First-principles data

When tetragonal iron silver oxide FeAgO₄ [I-4] (at the lattice parameters of RuAgO₄) is calculated with PBEsol+DMFT, the largest lasting moment of a d shell in the paramagnet is 0.941 μB and the largest instantaneous moment of a d shell is 1.945 μB.
When tetragonal V₂Fe₂PtNi₃ intermetallic [I4mm] (at the lattice parameters of Mn₂Fe₂PtNi₃) is calculated with PBEsol+DMFT, the largest lasting moment of a d shell in the paramagnet is 2.089 μB and the largest instantaneous moment of a d shell is 2.499 μB.
We ran PBEsol+DMFT on monoclinic zinc rhodium selenide ZnRh₂Se₄ [C2/m] and found that its largest lasting moment of a d shell in the paramagnet is 0.000 μB and its largest instantaneous moment of a d shell is 1.186 μB.
When L12 Ni₃Ge is calculated with PBEsol+DMFT, the largest lasting moment of a d shell in the paramagnet is 0.085 μB and the largest instantaneous moment of a d shell is 1.004 μB.
We ran PBEsol+DMFT on the (0001) surface of TaCo3 [P63/mmc] (8.2 Å film) and found that its largest lasting moment of a d shell in the paramagnet is 0.550 μB, its largest instantaneous moment of a d shell is 1.522 μB and its mass enhancement of the quasiparticles is 1.731.
When tetragonal mercury manganese selenide HgMn₆Se₇ [I-4m2] is calculated with PBEsol+DMFT, the largest lasting moment of a d shell in the paramagnet is 4.819 μB and the largest instantaneous moment of a d shell is 4.837 μB.
We ran PBEsol+DMFT on rhombohedral Co₂NiCu₂ intermetallic [R-3m] and found that its largest lasting moment of a d shell in the paramagnet is 0.961 μB, its largest instantaneous moment of a d shell is 1.646 μB and its mass enhancement of the quasiparticles is 2.509.
When orthorhombic cesium rhodium sulfide CsRhS₂ [Immm] is calculated with PBEsol+DMFT, the largest lasting moment of a d shell in the paramagnet is 0.028 μB and the largest instantaneous moment of a d shell is 1.333 μB.
We ran PBEsol+DMFT on rhombohedral Y₂Fe₃Al intermetallic [R-3m] and found that its largest lasting moment of a d shell in the paramagnet is 1.625 μB and its largest instantaneous moment of a d shell is 2.305 μB.
We ran PBEsol+DMFT on monoclinic HfVPd₁₀ intermetallic [C2/m] and found that its largest lasting moment of a d shell in the paramagnet is 1.380 μB, its largest instantaneous moment of a d shell is 2.257 μB and its mass enhancement of the quasiparticles is 1.779.
We ran PBEsol+DMFT on L12 Ni₃Pt (-1.5% strain applied along the [110] axis) and found that its largest lasting moment of a d shell in the paramagnet is 0.301 μB, its largest instantaneous moment of a d shell is 1.053 μB and its mass enhancement of the quasiparticles is 1.923.
When Mn3Si [Fm-3m] (+1% biaxial strain in the (001) plane, other dimensions held) is calculated with PBEsol+DMFT, the largest lasting moment of a d shell in the paramagnet is 2.292 μB and the largest instantaneous moment of a d shell is 2.748 μB.
When a substitutional lithium impurity at the nickel site (site 2 of 2) in tetragonal Fe₅CoNi₄ intermetallic [P4/mmm] (doped with 25% lithium) is calculated with PBEsol+DMFT, the largest lasting moment of a d shell in the paramagnet is 2.121 μB and the largest instantaneous moment of a d shell is 2.511 μB.
When hexagonal SrRh₃Ga₂ intermetallic [P6/mmm] is calculated with PBEsol+DMFT, the largest lasting moment of a d shell in the paramagnet is 0.058 μB, the largest instantaneous moment of a d shell is 1.134 μB and the mass enhancement of the quasiparticles is 1.117.
When tetragonal ordered FeRh₂In₀.₅Ga₀.₅ [P4/mmm] is calculated with PBEsol+DMFT, the largest lasting moment of a d shell in the paramagnet is 2.939 μB and the largest instantaneous moment of a d shell is 3.069 μB.
When CrV2CN2 [I4/mmm] is calculated with PBEsol+DMFT (remark: not the ground state), the largest lasting moment of a d shell in the paramagnet is 0.813 μB, the largest instantaneous moment of a d shell is 2.034 μB and the mass enhancement of the quasiparticles is 1.665.